First-principles data

With r2SCAN+U, we obtain for NiMn₃Cm₄O₁₂ (P-1, triclinic) a valence band edge splitting ΔE_v between spin channels of 0.89 eV and an opposite-spin CBM relative to the overall CBM of 1.44 eV.